Simulation summary

| Formula | Space group | Theory | Result |
|---|---|---|---|
| C$_{20}$H$_6$F$_{10}$N$_2$ | P$\bar{1}$ | r²SCAN+rVV10 | formation energy relative to the convex hull 364 meV atom⁻¹; cohesive energy 5.36 eV per atom; crystal density 1.94 g/cm^3 |
| titanium vanadium oxide (TiVO$_4$) | P2$_1$/c | r²SCAN+U | V/N 10.7 Å³ per atom |
| lanthanum gold germanide (La$_2$AuGe$_2$) | C2/m | r2SCAN | Ge 4s PDOS per atom integrated over occupied states 1.4; centroid of the occupied Ge 4s PDOS (E$_F$ = 0) -8.61 eV; Ge 4p PDOS per atom integrated over occupied states 2.9; centroid of the occupied Ge 4p PDOS (E$_F$ = 0) -2.56 eV |
| CsCu3Zn2V2O10Cl | C2 | r²SCAN+U | V 3d PDOS per atom integrated over occupied states 2.9; normalized first moment of the occupied V 3d projected density of states about the VBM -4.12 eV; O 2p PDOS per atom integrated over occupied states 5.0; normalized first moment of the occupied O 2p projected density of states about the VBM -3.35 eV; Cl 3p PDOS per atom integrated over occupied states 5.7; normalized first moment of the occupied Cl 3p projected density of states about the VBM -0.97 eV |